Simulation summary

DFT (r2SCAN) gives orthorhombic Ni5Zn [#59] a net magnetic moment of 2.8 μB per formula unit.
r²SCAN+rVV10 predicts that tetragonal Ti2NbCu [#123] has a total spin moment of 0.00 μB/formula unit.
DFT (r2SCAN) gives tetragonal ScHf4TaGe4 [#83] a net magnetic moment of 0.73 μB per formula unit.
hybrid DFT (HSE06) gives tetragonal MgCd2ZnSe4 [#82] a total magnetic moment of 0.00 μB per formula unit.
DFT (r2SCAN) gives tetragonal Ta3V5Ru16ZnSi7 [#119] a total magnetic moment per formula unit of 0.00 μB.
DFT (r2SCAN) gives rhombohedral CsY3S4 [#166] a magnetic moment of 0.00 μB/formula unit.
DFT (r2SCAN) gives orthorhombic Ca6MgGa2 [#71] a net moment per formula unit of 1.01 μB.
DFT (r2SCAN) gives orthorhombic YbCd3O4 [#65] a magnetic moment of 0.41 μB per formula unit.